Computed values

crystal; space group; functional; remark; result
α-Mg; -; DFT (PBE); -; conventional cell volume (2 atoms) 45.87 Å³
Nb4W5; I4/mmm; PET-OMat-S (machine-learned potential); -; "unit cell volume 306.2 Å³; number of formula units Z 2"
lithium niobate-type MgTiO3; -; DFT (PBEsol); -; "unit cell volume (hexagonal axes) 304.8 Å³; number of formula units Z 6"
Pd5PbGe; R3m, #160; DFT (PBEsol); -; unit cell volume (hexagonal axes, Z = 3) 363.6 Å³
MgCdAlGa3S8; R3m, #160; MACE-MPA-0 (machine-learned potential); -; "unit-cell volume (hexagonal axes) 839.8 Å³; number of formula units Z 3"
Gd5V2O12; C2, #5; r2SCAN+U; -; volume of the unit cell (38 atoms) 505.0 Å³
V3B2; P4/mbm, #127; DFT (PBEsol); -; "unit-cell volume (Z = 2) 96.19 Å³; volume per atom 9.619 Å³"
Li6LaAs3; R-3m, #166; DFT (r2SCAN); -; "cell volume V (hexagonal axes, 60 atoms) 1039 Å³; volume per atom 17.31 Å³"
Ru2Pt; P-6m2, #187; HSEsol; -; "unit-cell volume 81.57 Å³; number of formula units Z 2"
Pd5GaP; P4/mmm; SCAN+rVV10; -; "unit-cell volume 101.5 Å³; number of formula units Z 1"
SrAg5; P6/mmm, #191; RPBE; -; unit cell volume (6 atoms) 140.3 Å³
Ta2Ag; I4/mmm; DFT (r2SCAN); -; "unit cell volume (Z = 2) 105.9 Å³; volume per atom 17.65 Å³"
ZrAuGa; P63/mmc; hybrid DFT (HSE06); -; "unit-cell volume 109.0 Å³; number of formula units Z 2"
Au3Cu; I4/mmm; optB88-vdW; -; "unit cell volume 133.0 Å³; number of formula units Z 2; volume per atom 16.62 Å³"
BaNiGe; Pnma, #62; DFT (r2SCAN); -; "volume of the unit cell (Z = 4) 302.6 Å³; volume per atom 25.22 Å³"
Mg4NbRh4Ga; Cmmm, #65; DFT (r2SCAN); -; conventional cell volume (Z = 2) 320.2 Å³
In2Te; C2/m, #12; DFT (r2SCAN); doubtful; "unit cell volume 369.1 Å³; number of atoms in the cell 12"
SrNbO3; Cmcm; DFT (r2SCAN); -; "cell volume V (Z = 4) 272.0 Å³; volume per atom 13.60 Å³"
Ba2InGa3Al4; P-4m2; DFT (r2SCAN); -; "cell volume 236.2 Å³; number of atoms in the cell 10; volume per atom 23.62 Å³"
LiCaCO3F; P-6m2, #187; DFT (PBEsol); -; volume of the unit cell (Z = 1) 90.19 Å³
CsYbS2; R-3m; DFT (r2SCAN); -; volume of the conventional unit cell (hexagonal axes, 12 atoms) 335.6 Å³
RbK2NaBr4; P2/m, #10; TM; -; "unit-cell volume 272.4 Å³; number of formula units Z 1"
HgCd5S3Se3; P3m1, #156; PET-OMat-S+D3(BJ) (machine-learned potential); -; "unit cell volume 324.3 Å³; number of formula units Z 1"
CsKGeSe2S; C2/m, #12; r2SCAN+rVV10; -; "unit cell volume 787.0 Å³; number of atoms in the cell 24"
Co4SbTe7; P3m1, #156; r2SCAN+rVV10; -; cell volume V (Z = 1) 266.6 Å³
Tl4CdHgSe4; P2/m, #10; PET-OMAD-S (machine-learned potential); -; "unit cell volume 283.4 Å³; number of formula units Z 1"
K2TiRuO6; Fm-3m, #225; OFR2; -; volume of the conventional unit cell (Z = 4) 464.5 Å³
Sr2MnRePb4; I-4m2, #119; DFT (PBE); -; "cell volume 469.7 Å³; number of formula units Z 2; volume per atom 29.36 Å³"
Y8In2Ga; C2/m, #12; DFT (r2SCAN); -; unit cell volume (Z = 2) 640.2 Å³
marcasite-type FeSe2; -; LDA+U; -; cell volume V (6 atoms) 95.14 Å³
rock-salt TaC; -; DFT (PBE); -; unit cell volume (Z = 4) 89.89 Å³
LaPO4; P21/c; r2SCAN0; -; "conventional cell volume (24 atoms) 304.6 Å³; volume per atom 12.69 Å³"